tetragonal CaCdGa3 (space group #119) / HSE12 / lowest zone-center optical phonon frequency (negative if imaginary): 63.30 1/cm
trigonal dimolybdenum nitride (space group #162), with the lattice vectors of V2N / hybrid DFT (HSE06) / lowest zone-center optical phonon frequency (negative if imaginary): 146.2 1/cm
hexagonal Zr2CSb (space group #194) / DFT (LDA) / lowest zone-center optical phonon frequency (negative if imaginary): 82.06 1/cm
cubic lithium oxide (space group #225), +4.5% strain applied along the [001] axis / PET-OMAD-S (machine-learned potential) / lowest zone-center optical phonon frequency (negative if imaginary): 409.4 1/cm
trigonal SrZrTeO6 (space group #149) / MACE-MPA-0 (machine-learned potential) / lowest zone-center optical phonon frequency (negative if imaginary): 93.19 1/cm
tetragonal BaNiRhGe2 (space group #119) / SevenNet-l3i5 (machine-learned potential) (remark: doubtful: it relaxed to a cell whose proportions differ from the given one's by over 8%) / lowest zone-center optical phonon frequency (negative if imaginary): 68.32 1/cm
B2 ruthenium aluminide, ε_biax = -1.5% in the (110) plane / DFT (LDA) / lowest zone-center optical phonon frequency (negative if imaginary): 320.6 1/cm
SrPdH4 (space group Immm) / hybrid DFT (HSE06) / lowest zone-center optical phonon frequency (negative if imaginary): 102.7 1/cm
stannite Ag2CdSnSe4, ε_biax = +3% in the (110) plane / DFT (r2SCAN) / lowest zone-center optical phonon frequency (negative if imaginary): 31.85 1/cm
tetragonal Au2AgIn2Sn (space group #115) / HSE12s / lowest zone-center optical phonon frequency (negative if imaginary): 39.88 1/cm
hexagonal RbKLiP (space group #186) / DFT-PBEsol / lowest zone-center optical phonon frequency (negative if imaginary): 16.22 1/cm
tetragonal VWFe2Co8 (space group #115) / MACE-MPA-0 (machine-learned potential) / lowest zone-center optical phonon frequency (negative if imaginary): 18.12 1/cm
CaAg3Ga2 (space group Cmmm) / DFT-PBEsol / lowest zone-center optical phonon frequency (negative if imaginary): 48.08 1/cm
ω-zirconium (space group #191) / DFT-PBEsol / lowest zone-center optical phonon frequency (negative if imaginary): 67.69 1/cm / phonon contribution to the basal-plane electrical resistivity at room temperature: 40.93 μΩ-cm / λ: 0.623 / average distance an electron travels between collisions at room temperature: 3.443 nm; vs measured: Zr (hcp, P63/mmc): electron–phonon coupling constant = 0.41; Zr (α hcp, P63/mmc): resistivity = 40 μΩ cm
trigonal tin(II) iodide (space group #156), with the lattice vectors of PbI2 / DFT (LDA) / lowest zone-center optical phonon frequency (negative if imaginary): 14.43 1/cm
Y2ScAlO6 (space group R-3) / DFT-PBEsol / lowest zone-center optical phonon frequency (negative if imaginary): 118.8 1/cm / mean clamped-ion dielectric constant: 4.507 / lattice thermal conductivity at room temperature, averaged over x, y and z: 2.637 W/mK / κL (⊥ c, 300 K): 2.854 W/mK / lattice contribution to the c-axis thermal conductivity at room temperature: 2.202 W/mK / average κL at room temperature (isotopically pure): 2.637 W/mK